Computed values

LaCo2Ge2 [P4/nmm]
functional: DFT (r2SCAN)
cell volume per atom: 17.1 Å3/atom

La6Bi3TeSe2 [C2/m]
functional: r2SCAN+rVV10
ΔH_f: -1.70 eV atom⁻¹